Calculated properties

Calculations on the (130) surface of YAlSi (space group Cmcm) (ending in Si over Y) with r2SCAN yield an outer atoms move out from slab middle (Si) of 0.01 Å.